First-principles data

crystal, space group, theory, bulk over shear modulus, longitudinal sound speed [km/s], transverse sound speed [km/s], mean sound speed [km/s], Debye temperature [K], minimum lattice thermal conductivity [W/(m K)]
C₄H₆O₆, P1̄, r²SCAN+rVV10, 1.67, 5.05, 2.91, 3.23, 481, 1.5
PrB3O6, C2/c, r2SCAN, 2.25, 7.02, 3.71, 4.15, 567, 1.7